Calculated properties

When trigonal BaCa<sub>2</sub>MgSi<sub>2</sub>O<sub>8</sub> (P-3) is calculated with r²SCAN, quasi-harmonic to first order, the average linear CTE at 300 K (r2SCAN) is 10.1 10⁻⁶/K, the mean α<sub>L</sub> (r²SCAN, 300–1000 K) is 11.6 10⁻⁶/K, the r2SCAN Grüneisen parameter γ at 300 K is 1.40 and the isochoric temperature derivative of pressure at 300 K from r2SCAN is 3.38 MPa/K.